First-principles data

We ran r2SCAN on gamma-Si3N4 (Fd-3m) and found that its unit-cell volume (Z = 8) is 462.1 Å³.

We ran r2SCAN on In$_{2}$GaAl$_{2}$N$_{5}$ (R3m, no. 160) and found that its unit-cell volume (hexagonal axes) is 378.1 Å³, its number of atoms in the cell is 30 and its volume per atom is 12.60 Å³.

We ran PBEsol on SnCd$_{3}$SeTe$_{3}$ (Amm2, no. 38) and found that its unit-cell volume is 505.3 Å³ and its number of atoms in the cell is 16.

When Pt$_{5}$In (P-62m, no. 189) is calculated with revTPSS, the unit-cell volume is 94.29 Å³ and the number of formula units Z is 1.

When MoSnSe$_{4}$ (Imma, no. 74) is calculated with PBEsol, the unit-cell volume (Z = 4) is 617.6 Å³ and the volume per atom is 25.73 Å³.

We ran optPBE-vdW on D019 Ni$_{3}$Sn and found that its unit-cell volume is 105.2 Å³ and its number of formula units Z is 2.

We ran PET-OMAD-S (machine-learned potential) on Na2TlScCl6 (P4/mmm) and found that its unit-cell volume is 313.1 Å³ and its number of atoms in the cell is 10.

We ran r2SCAN+rVV10 on InSbSe (Pm, no. 6) and found that its unit-cell volume is 200.3 Å³ and its number of formula units Z is 2.

When MoRh$_{2}$Co (Cmcm, no. 63) is calculated with MACE-MPA-0 (machine-learned potential), the unit-cell volume (Z = 4) is 216.6 Å³.

When half-Heusler TbPtSb is calculated with PET-OMat-S (machine-learned potential), the unit-cell volume is 291.7 Å³, the number of atoms in the cell is 12 and the volume per atom is 24.31 Å³.

We ran PBE on cubic perovskite CaHfO$_{3}$ and found that its unit-cell volume (Z = 1) is 69.00 Å³.

When C$_{6}$H$_{10}$N$_{22}$O$_{4}$ (P-1, no. 2) is calculated with r2SCAN+D3(BJ), the unit-cell volume is 415.6 Å³ and the number of atoms in the cell is 42.

When Ga$_{2}$Al$_{2}$PSb$_{3}$ (R3m, no. 160) is calculated with HSE06, the unit-cell volume (hexagonal axes) is 646.8 Å³ and the number of formula units Z is 3.

When Ta5Nb4Ni28 (C2/m) is calculated with r2SCAN, the unit-cell volume (74 atoms) is 887.3 Å³.

When FeNiHf2O6 (R3) is calculated with CHGNet 0.3.0 (machine-learned potential), the unit-cell volume (hexagonal axes, Z = 3) is 353.6 Å³.

We ran PET-OMat-S (machine-learned potential) on ZnRhF6 (R-3) and found that its unit-cell volume (hexagonal axes, 24 atoms) is 314.5 Å³.

When FeNiCu$_{2}$ (P4mm, no. 99) is calculated with PBEsol, the unit-cell volume is 44.59 Å³ and the number of formula units Z is 1.

When InGa$_{3}$Te$_{2}$Se$_{2}$ (P3m1, no. 156) is calculated with vdW-DF-cx, the unit-cell volume is 231.2 Å³ and the number of formula units Z is 1.

When In$_{3}$GaTe$_{3}$Se (Pm, no. 6) is calculated with r2SCAN+D3(BJ), the unit-cell volume is 528.9 Å³ and the number of formula units Z is 2.

When Cs$_{2}$NbVBr$_{6}$ (P-3m1, no. 164) is calculated with r2SCAN+U+rVV10, the unit-cell volume is 322.0 Å³, the number of atoms in the cell is 10 and the volume per atom is 32.20 Å³.

We ran r2SCAN on Sr3LaAg4 (P4/mmm) and found that its unit-cell volume is 233.8 Å³, its number of formula units Z is 1 and its volume per atom is 29.22 Å³.

We ran PBE+D3(BJ) on MgZnO$_{2}$ (R-3m, no. 166) and found that its unit-cell volume (hexagonal axes) is 115.4 Å³, its number of formula units Z is 3 and its volume per atom is 9.614 Å³.

When Ba$_{4}$SbCl$_{5}$ (Immm, no. 71) is calculated with r2SCAN+rVV10, the unit-cell volume (20 atoms) is 749.2 Å³.

We ran HSE06 on KGaSe$_{3}$ (Cmc2$_{1}$, no. 36) and found that its unit-cell volume is 551.0 Å³, its number of atoms in the cell is 20 and its volume per atom is 27.55 Å³.

We ran WC on CaZnSiGeN$_{4}$ (I-4, no. 82) and found that its unit-cell volume (16 atoms) is 190.8 Å³ and its volume per atom is 11.92 Å³.

When AlCNi$_{3}$ (Pm-3m, no. 221) is calculated with PBEsol, the unit-cell volume is 51.88 Å³ and the number of atoms in the cell is 5.

When HAsO$_{3}$ (P1, no. 1) is calculated with r2SCAN+rVV10, the unit-cell volume (Z = 2) is 92.50 Å³.

When ScSiSe$_{3}$ (P-31m, no. 162) is calculated with LDA, the unit-cell volume (10 atoms) is 229.0 Å³ and the volume per atom is 22.90 Å³.

We ran PBEsol on Cd$_{7}$HgTe$_{8}$ (P3m1, no. 156) and found that its unit-cell volume (16 atoms) is 547.6 Å³.

We ran PET-OMAD-S (machine-learned potential) on Cu$_{2}$AlBS$_{4}$ (I-4, no. 82) and found that its unit-cell volume (16 atoms) is 253.6 Å³.

We ran MACE-MPA-0 (machine-learned potential) on Al$_{2}$InGa$_{3}$Sb$_{6}$ (P31m, no. 157) and found that its unit-cell volume is 369.2 Å³, its number of formula units Z is 1 and its volume per atom is 30.76 Å³.

When Sb$_{4}$SSe$_{3}$Te$_{2}$ (R3m, no. 160) is calculated with rev-vdW-DF2, the unit-cell volume (hexagonal axes) is 849.8 Å³, the number of formula units Z is 3 and the volume per atom is 28.33 Å³.